Computed values

We ran DFT-PBEsol on LaInO3 (Imma) and found that its cell volume (20 atoms) is 278.8 Å³.
We ran SCAN+rVV10 on HfZr2Ti6CN2 (#8) and found that its volume of the conventional unit cell (24 atoms) is 362.8 Å³ and its volume per atom is 15.12 Å³.
We ran r²SCAN0 on M-type hexaferrite BaM and found that its cell volume V is 687.4 Å³, its number of formula units Z is 2 and its volume per atom is 10.74 Å³.
When HGaO2 (#198) is calculated with DFT-PBEsol, the volume of the conventional unit cell is 119.5 Å³, the number of formula units Z is 4 and the volume per atom is 7.468 Å³.
We ran r²SCAN+rVV10 on LiInSi (#216) and found that its cell volume V (Z = 4) is 239.6 Å³.
We ran DFT-r2SCAN on LuYOsMg (F-43m) and found that its conventional cell volume is 339.9 Å³, its number of formula units Z is 4 and its volume per atom is 21.24 Å³.
We ran HSE06+D3(BJ) on Nb2Te (#129) and found that its cell volume V is 117.8 Å³, its number of atoms in the cell is 6 and its volume per atom is 19.64 Å³.
We ran DFT-r2SCAN on BaRhAsO6 (#149) and found that its unit cell volume (9 atoms) is 128.5 Å³.